Calculated properties

Rb2In2(Te4O10)(TeO3)2 [P-1] | r2SCAN | elastic constant C44 18.0 GPa | elastic constant C55 29.3 GPa | elastic constant C66 13.1 GPa | elastic constant C14 -4.2 GPa | elastic constant C15 0.5 GPa | elastic constant C16 5.2 GPa
shimazakiite-4O (Ca₂B₂O₅) | r2SCAN | elastic constant C11 120 GPa | elastic constant C12 54.7 GPa | elastic constant C13 65.6 GPa | elastic constant C22 197 GPa | elastic constant C23 64.9 GPa | elastic constant C33 159 GPa
Pd6SnSb2 [P-62m] | r2SCAN | elastic constant C11 214 GPa | elastic constant C12 139 GPa | elastic constant C13 118 GPa | elastic constant C33 142 GPa | elastic constant C44 42.8 GPa
LaMgCuGa [F-43m] | r2SCAN | elastic constant C11 96.2 GPa | elastic constant C12 45.2 GPa | elastic constant C44 28.9 GPa
monoclinic Fe-Ru-Al compound FeRuAl₂ [P2/m, monoclinic] | r2SCAN | elastic constant C44 113 GPa | elastic constant C55 80.0 GPa | elastic constant C66 123 GPa | elastic constant C15 34.0 GPa | elastic constant C25 -1.5 GPa | elastic constant C35 15.9 GPa
Sr3Ag2Si4 [C2/m] | r2SCAN | elastic constant C44 42.6 GPa | elastic constant C55 45.6 GPa | elastic constant C66 40.7 GPa | elastic constant C15 -9.8 GPa | elastic constant C25 -8.9 GPa | elastic constant C35 -16.5 GPa
trigonal lanthanum yttrium platinum silicide LaYPt₂Si₂ [P3̄m1, trigonal] | r2SCAN | elastic constant C11 206 GPa | elastic constant C12 121 GPa | elastic constant C13 84.1 GPa | elastic constant C33 122 GPa | elastic constant C44 43.0 GPa | elastic constant C14 4.0 GPa
monoclinic magnesium titanium tantalum nitride Mg₂TiTaN₄ [P2/m, monoclinic] | r2SCAN | elastic constant C44 134 GPa | elastic constant C55 133 GPa | elastic constant C66 198 GPa | elastic constant C15 10.1 GPa | elastic constant C25 -10.7 GPa | elastic constant C35 -1.3 GPa
monoclinic Zr(C₂O₄)(OH)₂ [C2/c, monoclinic] | r2SCAN | elastic constant C46 2.8 GPa
trigonal ordered Sr₁.₅Ca₀.₅ReN₃ [P3̄m1, trigonal] | r2SCAN (remark: elastically unstable) | elastic constant C11 133 GPa | elastic constant C12 58.6 GPa | elastic constant C13 43.1 GPa | elastic constant C33 116 GPa | elastic constant C44 -16.7 GPa | elastic constant C14 -16.2 GPa
La4BiSb2Se [P2/m] | r2SCAN+rVV10 | elastic constant C44 50.5 GPa | elastic constant C55 50.7 GPa | elastic constant C66 35.7 GPa | elastic constant C15 -21.0 GPa | elastic constant C25 20.1 GPa | elastic constant C35 -0.3 GPa
monoclinic Cr₃Se₂S₂ [C2/m, monoclinic] | r2SCAN | elastic constant C44 33.6 GPa | elastic constant C55 29.7 GPa | elastic constant C66 38.8 GPa | elastic constant C15 -3.9 GPa | elastic constant C25 -5.0 GPa | elastic constant C35 -9.3 GPa